Q: What does TASK give for Sc2Cu6Ge (C2/m)?
A: The calculated E_g is 0.00 eV.

Task: estimate the r2SCAN+rVV10 result for orthorhombic SrZrO3 (010) on cubic Ge (100).
Answer: interface separation energy 1.17 J m⁻², minimum distance across the interface d_min 1.86 Å and interface dipole Δ -1.05 eV

Q: What does MACE-MPA-0 (machine-learned potential) give for MgTaRuIr (F-43m)?
A: The lowest optical phonon frequency at Γ (imaginary shown as negative) is 144.5 cm-1.

Q: What does r2SCAN+U+rVV10 give for chalconatronite (Na2Cu(CO3)2·3H2O)?
A: The zz component of the Cu electric-field-gradient tensor in its principal axis system is -16.4 ×10²¹ V/m², the (V_xx − V_yy)/V_zz at the Cu site is 0.17, the absolute value of the nuclear quadrupole coupling constant of copper is 87.5 MHz and the Cu NQR frequency ν_NQR (highest line) is 43.9 MHz.

Q: What does r2SCAN meta-GGA give for Y2NOCl (P3m1)?
A: The lowest optical phonon frequency at Γ (imaginary shown as negative) is 116.2 cm-1.

Task: estimate the DFT (PBEsol) result for GaAl5P5As (Cm) (+2% biaxial strain in the (001) plane, other dimensions held).
Answer: strain energy 10.15 meV per atom and average in-plane normal stress (+ tensile, − compressive) 3.754 GPa

Q: What does r2SCAN meta-GGA give for NiCu5Ga2 (P4/mmm)?
A: The V/N is 11.9 Å^3/atom.

Task: estimate the DFT-LDA result for C12H12Br4CuN2 (P-1) (+0.8% biaxial strain in the (100) plane) (remark: doubtful: a missing or small moment may come from starting with too little spin, or none).
Answer: calculated E_g 0.00 eV

Task: estimate the r2SCAN meta-GGA result for Sr3Rh7Sn2 (R-3m).
Answer: 450 nm reflectance 55 %, 550 nm reflectance 60 %, 633 nm reflectance 62 % and 650 nm reflectance 63 %

Task: estimate the r2SCAN meta-GGA result for CaLa4Pt4 (I4/m).
Answer: unscreened plasma frequency 3.36 eV, rms Fermi velocity ⟨v_F²⟩^(1/2) 4.22 ×10⁵ m/s, electrical resistivity times electron MFP 19.5 ×10⁻¹⁶ Ω m², lowest Drude plasma frequency 2.86 eV, largest intraband plasma frequency 4.20 eV and ρ × λ (best axis) 12.6 ×10⁻¹⁶ Ω m²

Q: What does r2SCAN+rVV10 give for PdThTe2 (P3m1)?
A: The V/N is 32.3 Å^3/atom.

Q: What does r2SCAN+rVV10 give for IrTe6Cl3 (R-3c)?
A: The electron density-of-states effective mass is 1.7 m₀, the effective density of states in the conduction band at room temperature is 5.8e+19 cm^-3, the energy separation to the next conduction band is 0.00 eV, the effective hole mass is 0.71 m₀, the hole DOS effective mass is 1.2 m₀ and the valence band effective density of states N_v at room temperature is 3.3e+19 cm^-3.